{"compound": "MgWPt₆", "space_group": "P4/mmm", "method": "r2SCAN meta-GGA", "hull distance [meV per atom]": 0.0, "cohesive energy [eV per atom]": 5.95, "total DOS at the Fermi energy [per eV per atom]": 0.50, "unrenormalised electronic heat capacity coefficient [mJ/(mol K²)]": 9.44, "D_calc [g cm⁻³]": 18.76, "SOC-corrected formation energy [eV per atom]": -0.454}
{"compound": "Pd5SnSb", "space_group": "P4/mmm", "method": "r2SCAN meta-GGA", "hull distance [meV per atom]": 10, "cohesive energy [eV per atom]": 4.23, "total DOS at the Fermi energy [per eV per atom]": 0.39, "unrenormalised electronic heat capacity coefficient [mJ/(mol K²)]": 6.44, "D_calc [g cm⁻³]": 10.56, "SOC-corrected formation energy [eV per atom]": -0.465}
{"compound": "Cu2ZnGa", "space_group": "Pmmn", "method": "r2SCAN meta-GGA", "hull distance [meV per atom]": 23, "cohesive energy [eV per atom]": 3.12, "total DOS at the Fermi energy [per eV per atom]": 0.22, "unrenormalised electronic heat capacity coefficient [mJ/(mol K²)]": 2.04, "D_calc [g cm⁻³]": 8.51}
{"compound": "MnAgAl₂", "space_group": "P4/mmm", "method": "r2SCAN meta-GGA", "hull distance [meV per atom]": 27, "cohesive energy [eV per atom]": 3.50, "total DOS at the Fermi energy [per eV per atom]": 0.26, "unrenormalised electronic heat capacity coefficient [mJ/(mol K²)]": 2.40, "D_calc [g cm⁻³]": 6.01}
{"compound": "TiV₂Cu", "space_group": "P4mm", "method": "r2SCAN meta-GGA", "hull distance [meV per atom]": 66, "cohesive energy [eV per atom]": 4.49, "total DOS at the Fermi energy [per eV per atom]": 0.96, "unrenormalised electronic heat capacity coefficient [mJ/(mol K²)]": 9.08, "D_calc [g cm⁻³]": 6.28}
{"compound": "Cs₂Mn₃CrF₁₂", "space_group": "R-3m", "method": "r2SCAN+U", "hull distance [meV per atom]": 0.0, "total DOS at the Fermi energy [per eV per atom]": 0.02, "unrenormalised electronic heat capacity coefficient [mJ/(mol K²)]": 1.1, "D_calc [g cm⁻³]": 3.99}
{"compound": "Sr₃Sn₂Ge₂", "space_group": "Immm", "method": "r2SCAN meta-GGA", "hull distance [meV per atom]": 73, "cohesive energy [eV per atom]": 3.44, "total DOS at the Fermi energy [per eV per atom]": 0.42, "unrenormalised electronic heat capacity coefficient [mJ/(mol K²)]": 7.00, "D_calc [g cm⁻³]": 4.97, "SOC-corrected formation energy [eV per atom]": -0.628}
{"compound": "AuSb2Se", "space_group": "Pmmm", "method": "r2SCAN meta-GGA", "hull distance [meV per atom]": 107, "cohesive energy [eV per atom]": 2.81, "total DOS at the Fermi energy [per eV per atom]": 0.39, "unrenormalised electronic heat capacity coefficient [mJ/(mol K²)]": 3.68, "D_calc [g cm⁻³]": 9.05, "SOC-corrected formation energy [eV per atom]": -0.045}
{"compound": "ZrTiSb", "space_group": "Pnma", "method": "r2SCAN meta-GGA", "hull distance [meV per atom]": 0.0, "total DOS at the Fermi energy [per eV per atom]": 0.50, "unrenormalised electronic heat capacity coefficient [mJ/(mol K²)]": 3.54, "D_calc [g cm⁻³]": 6.99, "SOC-corrected formation energy [eV per atom]": -0.727}
{"compound": "UPtGa", "space_group": "P-62m", "method": "r2SCAN meta-GGA", "hull distance [meV per atom]": 0.0, "cohesive energy [eV per atom]": 5.51, "total DOS at the Fermi energy [per eV per atom]": 0.60, "unrenormalised electronic heat capacity coefficient [mJ/(mol K²)]": 4.23, "D_calc [g cm⁻³]": 13.97, "SOC-corrected formation energy [eV per atom]": -0.860, "measured": "Sommerfeld coefficient 72 mJ/(mol K²) (Fe2P type)"}
{"compound": "MgTi₂Ir₂CuGa₂", "space_group": "P-4m2", "method": "r2SCAN meta-GGA", "hull distance [meV per atom]": 98, "cohesive energy [eV per atom]": 4.95, "total DOS at the Fermi energy [per eV per atom]": 0.56, "unrenormalised electronic heat capacity coefficient [mJ/(mol K²)]": 10.56, "D_calc [g cm⁻³]": 10.15, "SOC-corrected formation energy [eV per atom]": -0.577}
{"compound": "Cu₂GeTe₃", "space_group": "Cc", "method": "r2SCAN+rVV10", "hull distance [meV per atom]": 17, "cohesive energy [eV per atom]": 3.40, "total DOS at the Fermi energy [per eV per atom]": 0.07, "unrenormalised electronic heat capacity coefficient [mJ/(mol K²)]": 0.96, "D_calc [g cm⁻³]": 6.11, "SOC-corrected formation energy [eV per atom]": -0.090, "measured": "Cu2GeTe3 (phase not stated): density 5.92 g/cm³, formation enthalpy -92 kJ/mol (298 K, EMF)"}
{"compound": "Na₆Au₂Ga", "space_group": "R-3m", "method": "r2SCAN meta-GGA", "hull distance [meV per atom]": 22, "cohesive energy [eV per atom]": 2.00, "total DOS at the Fermi energy [per eV per atom]": 0.43, "unrenormalised electronic heat capacity coefficient [mJ/(mol K²)]": 9.18, "D_calc [g cm⁻³]": 4.42, "SOC-corrected formation energy [eV per atom]": -0.207}
{"compound": "LiNpCu₂P₂", "space_group": "P-3m1", "method": "r2SCAN meta-GGA", "hull distance [meV per atom]": 0.0, "cohesive energy [eV per atom]": 4.25, "total DOS at the Fermi energy [per eV per atom]": 0.10, "unrenormalised electronic heat capacity coefficient [mJ/(mol K²)]": 1.38, "D_calc [g cm⁻³]": 7.85, "SOC-corrected formation energy [eV per atom]": -0.805}
{"compound": "Ba₂PtGe", "space_group": "Amm2", "method": "r2SCAN meta-GGA", "hull distance [meV per atom]": 60, "cohesive energy [eV per atom]": 4.20, "total DOS at the Fermi energy [per eV per atom]": 0.42, "unrenormalised electronic heat capacity coefficient [mJ/(mol K²)]": 3.92, "D_calc [g cm⁻³]": 7.05, "SOC-corrected formation energy [eV per atom]": -0.772}
{"compound": "Mg₂In₃Bi₂", "space_group": "C2/m", "method": "r2SCAN+rVV10", "hull distance [meV per atom]": 115, "cohesive energy [eV per atom]": 2.42, "total DOS at the Fermi energy [per eV per atom]": 0.34, "unrenormalised electronic heat capacity coefficient [mJ/(mol K²)]": 5.67, "D_calc [g cm⁻³]": 7.18, "SOC-corrected formation energy [eV per atom]": -0.029}